Calculated properties

Calculations on L12 TiPd$_{3}$ with DFT-r2SCAN yield a vibrational contribution to the free energy at 50 K of 29 meV per atom, a vibrational contribution to the free energy at 100 K of 25 meV per atom, a vibrational contribution to the free energy at 200 K of 6 meV per atom, a vibrational contribution to the free energy at 298 K of -24 meV per atom, a vibrational contribution to the free energy at 600 K of -159 meV per atom and a vibrational contribution to the free energy at 1000 K of -399 meV per atom. With r2SCAN+rVV10, against HSE06's band edges, we obtain for magnesium-site lithium in olivine-type Mg$_{2}$SiSe$_{4}$ an acceptor transition level of the dopant relative to the valence-band maximum of 0.42 eV and a deepest defect level measured from the nearest band edge of 0.42 eV. With DFT-r2SCAN, we obtain for Y$_{2}$Co$_{3}$Si (space group P6$_{3}$/mmc, hexagonal) a C$_{abs}$/V of a small sphere in water (400–700 nm) of 14 μm²/μm³ and a C$_{abs}$/V of a small sphere in water (700–1350 nm) of 3.8 μm²/μm³. With DFT-r2SCAN, we obtain for calcium indate (space group Pnma, orthorhombic) (at 300 K) a lattice contribution to the thermal conductivity parallel to a of 2.3 W/m·K, a lattice thermal conductivity along the b axis of 5.6 W/m·K and a lattice part of the thermal conductivity along c of 2.4 W/m·K. With DFT-r2SCAN, we obtain for Ta$_{2}$Ni$_{3}$Ga (space group P6$_{3}$/mmc, hexagonal) a calculated density of 12.73 g/cm³, a decomposition energy ΔE$_{d}$ (compound minus competing phases) of 32 meV per atom, a cohesive energy of 5.79 eV atom⁻¹ and a density of states at the Fermi level of 0.97 per eV per atom. With DFT-HSE06, we obtain for La in place of Ti at the interface of C54-TiSi2(010) on Si(001) (1.35×10¹⁴ per cm²) (remark: a lone dopant may differ; an idealized interface; the same calculation in r2SCAN failed its lab check) an electron Schottky barrier height shift, doped minus undoped of -0.03 eV. Calculations on Sr$_{2}$PdH$_{4}$ (space group I4/mmm, tetragonal) with SOGGA11 yield an elastic constant C$_{13}$ of 16.11 GPa, an elastic constant C$_{33}$ of 60.69 GPa, an elastic constant C$_{44}$ of 18.31 GPa, a Hill-averaged Poisson ratio of 0.219, an aggregate compressional wave velocity V$_{P}$ of 3.717 km s⁻¹ and a S-wave velocity of the polycrystalline material of 2.229 km s⁻¹. Calculations on KAg$_{3}$Mg$_{4}$F$_{12}$ (space group Im$\bar{3}$, cubic) with DFT-r2SCAN yield a distance to the convex hull of 2 meV per atom, a cohesive energy of 4.32 eV atom⁻¹ and a calculated density of 4.73 g/cm³. With r2SCAN+rVV10, we obtain for Cu$_{4}$HfTe$_{4}$ (space group I$\bar{4}$2m, tetragonal) a mass-specific isochoric heat capacity at 298 K of 0.230 J g⁻¹ K⁻¹. With DFT-r2SCAN, we obtain for Ba$_{3}$Bi$_{2}$O$_{7}$ (space group I4/mmm, tetragonal) a formation energy of -2.12 eV atom⁻¹. With r2SCAN+D3(BJ)-ATM, we obtain for B-vanadium pentoxide (space group C2/c, monoclinic) (+4.5% biaxial strain in the (010) plane) a strain-induced change in total energy of 33.17 meV per atom and a mean in-plane stress (negative in compression) of 11.01 GPa. With r2SCAN+rVV10 shifted to the HSE06 gap, we obtain for Rb$_{2}$Cu$_{2}$ZrTe$_{4}$ (space group C222, orthorhombic) a computed onset energy in excess of the band gap E$_{g}$ of 0.45 eV, an absorption threshold for vertical transitions at α = 10 μm⁻¹ of 2.57 eV, a direct absorption coefficient at 589 nm of 0.30 per μm and an ideal PCE at 0.5 μm absorber thickness (direct transitions only) of 14.6 %. Calculations on cadmium-site gadolinium in rock-salt cadmium selenide (1 in 16) with PET-OMat-S (machine-learned potential) yield a substitution energy of -3.46 eV. Calculations on LaPuZn$_{2}$As$_{2}$O$_{2}$ (space group P4mm, tetragonal) with DFT-r2SCAN yield a saturation magnetization of 0.39 T. With MS2, we obtain for MgSc2In (space group Pmmm) a V/N of 22.4 A^3/atom. Calculations on cubic perovskite strontium metasilicate with MACE-MPA-0 (machine-learned potential) (remark: without LO-TO splitting) yield a highest-frequency Γ mode without LO–TO splitting of 594 cm-1. With Boltzmann equation in r2SCAN, we obtain for BaYAgTe$_{3}$ (space group Cmcm, orthorhombic) a r2SCAN BTE coherent share of κ$_{lat}$ at 300 K of 9.72 %, an anisotropy factor κ$_{lat}$(max)/κ$_{lat}$(min) at T = 300 K from the BTE with the r2SCAN meta-GGA of 2.09, a lowest directional κ$_{L}$ at 300 K (r2SCAN, phonon BTE) of 0.82 W/m·K, a mean relative phonon linewidth at 300 K (BTE, r2SCAN) of 2.75 %, an average κ$_{L}$ at 300 K (BTE, r2SCAN) of 1.18 W/m·K and a mean phonon thermal conductivity κ$_{ph}$ at 300 K and 50 nm grain size calculated with the r2SCAN functional of 0.8 W/m·K. With DFT-r2SCAN, we obtain for CoIr$_{3}$ (space group I4/mmm, tetragonal) an average QTAIM atomic volume of Co of 9.3 Å³ and an average QTAIM atomic volume of Ir of 15.0 Å³. Calculations on nickel silicate hydroxide (space group P31m, trigonal) with r2SCAN+U yield a formation energy of -1.86 eV atom⁻¹. Calculations on Sb$_{3}$O$_{4}$F (space group Cc, monoclinic) with r2SCAN+rVV10 yield a formation energy of -1.60 eV atom⁻¹. With r2SCAN+rVV10, we obtain for CuGaBrCl$_{3}$ (space group P1, triclinic) a centroid of the Cu-projected phonon DOS of 96 cm-1, a centroid of the Ga-projected phonon DOS of 191 cm-1, a centroid of the Br-projected phonon DOS of 117 cm-1 and a centroid of the Cl-projected phonon DOS of 186 cm-1. With DFT-r2SCAN, we obtain for Fe$_{4}$NiPd$_{15}$ (space group P4/mmm, tetragonal) a V/N of 14.3 A^3/atom. With DFT-r2SCAN, we obtain for ScMg3Au12 (space group P4/mmm) a scandium 3d occupation number per atom of 1.9, a centroid of the occupied Sc 3d PDOS (E$_{F}$ = 0) of -3.30 eV, a gold 5d occupation number per atom of 9.7 and a centroid of the occupied Au 5d PDOS (E$_{F}$ = 0) of -4.86 eV. With DFT-r2SCAN, we obtain for Rb$_{7}$RhO$_{6}$ (space group Ibam, orthorhombic) a V$_{zz}$(Rh) of -2.34 ×10²¹ V/m² and an asymmetry parameter η of the Rh EFG tensor of 0.70.